DFT results

Compound  Symmetry  Case  Method  Remark  Result
GdPtSi  I4₁md  Mössbauer signal from 155Gd nuclei  r²SCAN  -  Gd isomer shift relative to the SmPd₃ source 0.49 mm/s; Gd quadrupole coupling constant 1.13 mm/s; electric field gradient V_zz at Gd 2.58 ×10²¹ V/m²
HfZrCo₂Zn  Imm2  -  revTPSS  -  density of states N(E) averaged over approximately E_F ± 0.2 eV 0.892 states/eV per atom
kesterite Cu₂ZnGeS₄  -  Cu 2p3/2 XPS peak  HSE06  -  core-level-to-VBM binding energy difference 929.50 eV
KB3H8  P21/m  -  r²SCAN  -  incompressibility 12 GPa
ZrAl2Si  Cmcm  -  r²SCAN  -  reflectance at 450 nm 60 %; reflectance at 550 nm 64 %; reflectance at 633 nm 65 %; reflectance at 650 nm 65 %
MgHf2Ta4N8H2  P-3m1  -  r²SCAN  -  average volume per atom 10.3 Å^3/atom
NbVAl  Imma  -  PBEsol  -  density of states N(E) averaged over approximately E_F ± 0.4 eV 0.879 states/eV per atom; highest zone-center phonon frequency of the computed cell 502.9 1/cm
Sc₃Ru₂Cu  Cmmm  -  r²SCAN  -  product of resistivity and electron mean free path along the least favourable axis 16.6 ×10⁻¹⁶ Ω m²
K₅AgO₂Te  P4/mmm  -  r2SCAN+rVV10  -  E_hull 3 meV per atom; cohesive energy E_c 2.93 eV atom⁻¹; calculated density 2.92 g cm⁻³; formation energy E_f calculated with spin–orbit coupling (SOC) -1.154 eV atom⁻¹
MgZnC₃  P2/c  m/n superlattice, m = 2, n = 2  PBEsol  -  heat of formation 0.43 eV atom⁻¹
ZrGeTe₄  Cmc2₁  -  rev-vdW-DF2  -  net magnetization 0.00 μB/atom
Cu₃NbO₄  I4̄2m  -  HSE06  -  computed direct gap E_g^dir 1.43 eV; computed band-gap energy (incl. SOC) 1.35 eV; computed smallest direct gap including spin–orbit coupling (SOC) 1.41 eV
Sc₅Ag₄Ga  P4/mmm  -  r²SCAN  -  electric field gradient V_zz at Ga -2.58 ×10²¹ V/m²; asymmetry parameter of the electric field gradient at Ga 0.00; modulus of the gallium nuclear quadrupole coupling e²Qq/h 10.7 MHz; frequency of the uppermost Ga NQR line 5.34 MHz
Pd₂AgZn₉  P4/mmm  -  r²SCAN  -  unscreened Drude plasma frequency ħω_p 8.23 eV; unscreened plasma energy (minimum over polarisation directions) 8.03 eV; lowest plasmon frequency 12.73 eV; LSPR quality factor −ε′/ε″ (λ = 633 nm) 0.96; solar absorptivity of the opaque material 21 %; T_lum (film thickness 10 nm) 27 %
alpha-Cu(H₂PO₂)₂  -  -  r2SCAN+rVV10  -  ratio of bulk to shear moduli (K/G) 1.67; longitudinal wave speed c_L 3.79 km/s; shear sound velocity 2.19 km/s; Debye sound velocity v_D 2.43 km/s; θ_Debye 333 K; lower limit of lattice thermal conductivity 0.96 W/m·K
Sr2Pt3AuAs4  P-4m2  -  r²SCAN  -  electric field gradient V_zz at Sr 0.63 ×10²¹ V/m²; modulus of the strontium nuclear quadrupole coupling e²Qq/h 4.68 MHz; frequency of the uppermost Sr NQR line 0.780 MHz
Zr₁₀Si₃Sb₃  P6̄2m  -  r²SCAN  metallic, and in good metals electrons carry most of the heat  ratio of bulk to shear moduli (K/G) 2.39; longitudinal wave speed c_L 5.28 km/s; shear sound velocity 2.73 km/s; Debye sound velocity v_D 3.06 km/s; θ_Debye 331 K; lower limit of lattice thermal conductivity 0.79 W/m·K
Cu₄Zn₂SiGeS₈  C2  +3% strain along [010], no Poisson relaxation  HSE06  -  computed band gap 2.23 eV
Ca5Zn2In  I4/mcm  (001) surface, ending in half a plane of In over 2 Ca  r²SCAN  -  outward displacement of the outermost In atoms relative to the slab centre -0.60 Å
CsTlNiBr₆  P312  -  r2SCAN+U+rVV10  -  m_e* 1.30 m_0
La3Ag2Al  P-3m1  -  r²SCAN  -  density of electronic states at ε_F 0.89 per eV per atom
LiBaGaSb2  I-4m2  -  r2SCAN+rVV10  -  first-neighbor distance r(Ga–Sb) 2.76 Å; first-neighbor distance r(Li–Sb) 2.76 Å; first-neighbor distance r(Ba–Sb) 3.64 Å
CrTiVO6  P42nm  -  r2SCAN+U  -  average Bader volume of Cr 7.5 Å³; average Bader volume of Ti 6.8 Å³; average Bader volume of V 6.2 Å³; average Bader volume of O 11.6 Å³
NdZn(111) [Pm3̄m]/Ca₂AsI(0001) [R3̄m] interface  -  -  r2SCAN+rVV10  this method failed a lab check: work of separation  ideal work of separation 0.72 J m⁻²
La₄PTe₂Se  P2/m  -  r2SCAN+rVV10  -  average Bader charge of La 1.55 e; average Bader charge of P -1.96 e; average Bader charge of Te -1.36 e; average Bader charge of Se -1.52 e
Sc₅Si₂Te₂  Cmce  -  r²SCAN  -  logarithmic volume derivative of the magnetic moment 1.18; bulk modulus of elasticity 75.5 GPa
ScCuZn₃  P2₁/m  -  r²SCAN  -  interband ε_2 at 3 eV 14; interband ε_2 at 5 eV 6.6
RbCO3  R-3c  -1.2% biaxial strain in the (11-20) plane  PET-OMat-S (machine-learned potential)  -  minimum optical phonon frequency ω_min at the Γ point (imaginary modes negative) 38.30 1/cm
CuP₂Se  Pbca  missing P atom (VP), 8c site (0.2, 0.52, 1.0), most favorable growth conditions for this defect  r2SCAN+rVV10 with HSE06 band edges  further charges may be stable  defect formation energy with E_F halfway between the VBM and CBM 1.69 eV
Hg₂CdO₂(SeO₄)  P1̄  -  r2SCAN + spin-orbit coupling  -  hole-band spin splitting 0.00 meV; linear spin-splitting coefficient for holes 0.00 eV Å; spin splitting of the conduction band 0.00 meV; conduction-band spin-splitting coefficient α 0.00 eV Å
FePb2SeTe2  C2/m  -  HSE06  -  largest on-site spin moment 3.438 Bohr magnetons
AlBNP  C2/m  at 15 GPa  r2SCAN+rVV10  -  distance from aluminum to the furthest atom in its first coordination sphere 2.032 Å; ΔV/V_0 -10.34 %